Computed values

at 0 K, r²SCAN gives VO2F (space group Pna21) a maximum clamped Pockels coefficient r^S of 14.76 pm/V, a maximum clamped EO figure of merit n³r/εr (εr in the field direction) of 15.17 pm/V and a clamped n³r along the optimal direction of 120.7 pm/V.
at 0 K, r²SCAN predicts that NbCsB₂O₆ (space group Pmn2₁, orthorhombic) has a maximum clamped Pockels coefficient r^S of 2.24 pm/V, a clamped n³r along the optimal direction of 13.8 pm/V and a maximum clamped EO figure of merit n³r/εr (εr in the field direction) of 1.30 pm/V.
at 0 K, r²SCAN gives NaAuI₄O₁₂ (space group P1, triclinic) a maximum clamped Pockels coefficient r^S of 10.14 pm/V, a n³r^S/ε in the optimum orientation (ε ∥ applied field) of 10.58 pm/V and a highest clamped EO figure of merit n³r of 87.5 pm/V.
at 0 K, r²SCAN gives KSO₂Cl (space group P2₁, monoclinic) a maximum clamped Pockels coefficient r^S of 9.01 pm/V, a maximum clamped EO figure of merit n³r/εr (εr in the field direction) of 4.65 pm/V and a clamped n³r along the optimal direction of 33.6 pm/V.
at 0 K, r²SCAN+rVV10 gives HgAg₂I₄ (space group P4̄2m, tetragonal) a maximum clamped Pockels coefficient r^S of 13.06 pm/V, a highest clamped EO figure of merit n³r of 155.0 pm/V and a n³r^S/ε in the optimum orientation (ε ∥ applied field) of 17.33 pm/V.
at 0 K, PBEsol predicts that LaAgNb4O12 (space group P2) has a maximum clamped Pockels coefficient r^S of 37.36 pm/V, a highest clamped EO figure of merit n³r of 570.6 pm/V and a maximum clamped EO figure of merit n³r/εr (εr in the field direction) of 9.66 pm/V.
at 0 K, r²SCAN predicts that GaBiO₃ (space group R3c, rhombohedral) has a maximum clamped Pockels coefficient r^S of 14.64 pm/V, a clamped n³r along the optimal direction of 188.5 pm/V and a maximum clamped EO figure of merit n³r/εr (εr in the field direction) of 5.74 pm/V.
at 0 K, r²SCAN gives TlIO₃ (space group R3m, rhombohedral) a maximum clamped Pockels coefficient r^S of 4.63 pm/V, a clamped n³r along the optimal direction of 36.5 pm/V and a maximum clamped EO figure of merit n³r/εr (εr in the field direction) of 2.92 pm/V.